{"compound": "Li4Mn3O8", "space_group": "C2/m", "method": "derived from the RPA on the spins' coupling (on r2SCAN+U's orbitals)", "remark": "too small to rank the orders", "ΔE_RPA = E(FM) − E(lowest antiparallel order) [meV per magnetic atom]": 2}